Calculated properties

formula & symmetry & functional & remark & result \\
\hline
tetragonal Au2Cu & I4/mmm & r²SCAN & - & unit cell volume 93.46 Å³; number of formula units Z 2 \\
BaMgLa2O5 & Immm & MACE-MPA-0 (machine-learned potential) & - & unit cell volume 285.0 Å³; number of formula units Z 2 \\
hexagonal BaPtSn & P-6m2 & HSE06 & - & unit cell volume (Z = 1) 89.95 Å³ \\
orthorhombic TiGeO4 & Pmn21 & MACE-MPA-0+D3(BJ) (machine-learned potential) & - & unit cell volume (12 atoms) 120.3 Å³ \\
TmZn & Pm-3m & vdW-DF-cx & - & unit cell volume (2 atoms) 41.68 Å³ \\
triclinic PbBiAsSe5 & P-1 & HSE06 & - & unit cell volume 481.3 Å³; number of atoms in the cell 16 \\
scheelite-type CaZnF4 & - & HSEsol & - & unit cell volume 298.1 Å³; number of formula units Z 4; volume per atom 12.42 Å³ \\
monoclinic BaLa2F8 & C2/m & r²SCAN & - & unit cell volume (Z = 2) 328.5 Å³ \\
rhombohedral Rh2RuAl4 & R3m & PBEsol & - & unit cell volume (hexagonal axes, 21 atoms) 301.0 Å³ \\
tetragonal Pt3Ni2Au & P4/mmm & HSE06 & doubtful & unit cell volume (6 atoms) 86.93 Å³ \\
hcp Cu & P63/mmc & PBEsol & - & unit cell volume 22.94 Å³; number of atoms in the cell 2 \\
trigonal Cd2Hg4S3Se3 & P3m1 & Stillinger-Weber (force field) & - & unit cell volume 317.2 Å³; number of atoms in the cell 12 \\
cubic FeS (iron monosulfide) & Fm-3m & PBE & not the ground state; doubtful & unit cell volume 119.2 Å³; number of formula units Z 4 \\
tetragonal K2NaTaO8 & I-42m & PBEsol & - & unit cell volume (24 atoms) 335.4 Å³; volume per atom 13.97 Å³ \\
orthorhombic MgTiPd4 & Cmmm & r²SCAN & - & unit cell volume 183.4 Å³; number of formula units Z 2 \\
orthorhombic CuAsO4 & Cmmm & r²SCAN+U+rVV10 & - & unit cell volume 111.8 Å³; number of atoms in the cell 12 \\